Simulation summary

HSE06 + SOC predicts that electrons in Ba3GeO4 (space group Pmn21) has a Seebeck coefficient at 300 K (doping 1e+18 per cm³) of -586 μV/K, a Seebeck coefficient at 300 K (doping 1e+19 per cm³) of -390 μV/K, a Seebeck coefficient at 300 K (doping 1e+20 per cm³) of -206 μV/K and a Seebeck coefficient at 300 K (doping 1e+21 per cm³) of -83 μV/K. r2SCAN + SOC predicts that hole transport in B2 ScIr (space group Pm-3m, No. 221) (remark: The undoped crystal's own electrons and holes change the coefficient by 10 μV/K or more up to 10²⁰ per cm³ at 300 K, up to 10²¹ at 600 K and up to 10²¹ at 900 K, and the second set's often at heavier doping and lower temperature too. Those values, of which some even have their sign reversed, hang on the overlap, and on giving electrons and holes the same relaxation time. HSE06 gives these bands no gap) has a Seebeck coefficient at 300 K (doping 1e+18 per cm³) of 10 μV/K, a Seebeck coefficient at 300 K (doping 1e+19 per cm³) of 10 μV/K, a Seebeck coefficient at 300 K (doping 1e+20 per cm³) of 10 μV/K and a Seebeck coefficient at 300 K (doping 1e+21 per cm³) of 10 μV/K. HSE06 + SOC gives hole transport in wurtzite-derived Mg2PN3 a Seebeck coefficient at 300 K (doping 1e+18 per cm³) of 596 μV/K, a Seebeck coefficient at 300 K (doping 1e+19 per cm³) of 399 μV/K, a Seebeck coefficient at 300 K (doping 1e+20 per cm³) of 209 μV/K and a Seebeck coefficient at 300 K (doping 1e+21 per cm³) of 68 μV/K. r2SCAN + SOC gives electrons in TaO2 (space group I41/a) (remark: The undoped crystal's own electrons and holes change the coefficient by 10 μV/K or more up to 10¹⁹ per cm³ at 600 K and up to 10²⁰ at 900 K, and the second set's often at heavier doping and lower temperature too. Those values hang on the gap, and on giving electrons and holes the same relaxation time. r2SCAN usually makes a gap too narrow. HSE06 gives these bands a gap of 1.32 eV) a Seebeck coefficient at 300 K (doping 1e+18 per cm³) of -714 μV/K, a Seebeck coefficient at 300 K (doping 1e+19 per cm³) of -515 μV/K, a Seebeck coefficient at 300 K (doping 1e+20 per cm³) of -319 μV/K and a Seebeck coefficient at 300 K (doping 1e+21 per cm³) of -137 μV/K. r2SCAN + SOC gives electrons in hexagonal LaBr3 (space group P63/m) (remark: The electrons are so heavy that they may hop rather than move in bands, which the calculation assumes) a Seebeck coefficient at 300 K (doping 1e+18 per cm³) of -860 μV/K, a Seebeck coefficient at 300 K (doping 1e+19 per cm³) of -661 μV/K, a Seebeck coefficient at 300 K (doping 1e+20 per cm³) of -463 μV/K and a Seebeck coefficient at 300 K (doping 1e+21 per cm³) of -264 μV/K. r2SCAN + SOC gives electrons in the conduction band of BaMg2O3 (space group Immm, No. 71) a Seebeck coefficient at 300 K (doping 1e+18 per cm³) of -427 μV/K, a Seebeck coefficient at 300 K (doping 1e+19 per cm³) of -235 μV/K, a Seebeck coefficient at 300 K (doping 1e+20 per cm³) of -82 μV/K and a Seebeck coefficient at 300 K (doping 1e+21 per cm³) of -28 μV/K. r2SCAN + SOC gives hole transport in KMgH9C2O10 (space group P-1, No. 2) (remark: The holes are so heavy that they may hop rather than move in bands, which the calculation assumes) a Seebeck coefficient at 300 K (doping 1e+18 per cm³) of 797 μV/K, a Seebeck coefficient at 300 K (doping 1e+19 per cm³) of 598 μV/K, a Seebeck coefficient at 300 K (doping 1e+20 per cm³) of 400 μV/K and a Seebeck coefficient at 300 K (doping 1e+21 per cm³) of 196 μV/K. HSE06 + SOC predicts that holes in Mg3CdSe4 (space group P-43m) has a Seebeck coefficient at 300 K (doping 1e+18 per cm³) of 576 μV/K, a Seebeck coefficient at 300 K (doping 1e+19 per cm³) of 379 μV/K, a Seebeck coefficient at 300 K (doping 1e+20 per cm³) of 193 μV/K and a Seebeck coefficient at 300 K (doping 1e+21 per cm³) of 68 μV/K. HSE06 + SOC gives electrons in the conduction band of Bi2GeTe4 (space group R-3m, No. 166) a Seebeck coefficient at 300 K (doping 1e+18 per cm³) of -187 μV/K, a Seebeck coefficient at 300 K (doping 1e+19 per cm³) of -117 μV/K and a Seebeck coefficient at 300 K (doping 1e+20 per cm³) of -46 μV/K. HSE06 + SOC predicts that electrons in the conduction band of C14H18CdO12S2 (space group P-1, No. 2) has a Seebeck coefficient at 300 K (doping 1e+18 per cm³) of -635 μV/K, a Seebeck coefficient at 300 K (doping 1e+19 per cm³) of -436 μV/K, a Seebeck coefficient at 300 K (doping 1e+20 per cm³) of -240 μV/K and a Seebeck coefficient at 300 K (doping 1e+21 per cm³) of -64 μV/K. r2SCAN + SOC predicts that electrons in NaMgSb (space group P4/nmm) has a Seebeck coefficient at 300 K (doping 1e+18 per cm³) of -503 μV/K, a Seebeck coefficient at 300 K (doping 1e+19 per cm³) of -307 μV/K, a Seebeck coefficient at 300 K (doping 1e+20 per cm³) of -131 μV/K and a Seebeck coefficient at 300 K (doping 1e+21 per cm³) of -37 μV/K. r2SCAN + SOC predicts that hole transport in Sr2SiO4 (strontium orthosilicate) (space group Fddd, No. 70) has a Seebeck coefficient at 300 K (doping 1e+18 per cm³) of 706 μV/K, a Seebeck coefficient at 300 K (doping 1e+19 per cm³) of 508 μV/K, a Seebeck coefficient at 300 K (doping 1e+20 per cm³) of 312 μV/K and a Seebeck coefficient at 300 K (doping 1e+21 per cm³) of 132 μV/K.